First-principles data

CeMgTl (P-62m) / r²SCAN / 6p-projected electron count per Tl site in the occupied bands 2.9 / centroid of the occupied Tl 6p PDOS (E<sub>F</sub> = 0) -1.61 eV
NH<sub>4</sub>PdCl<sub>3</sub> (P-4m2) / r²SCAN / 3p-projected electron count per Cl site in the occupied bands 5.5 / Cl 3p-band center vs. VBM (occupied states) -2.85 eV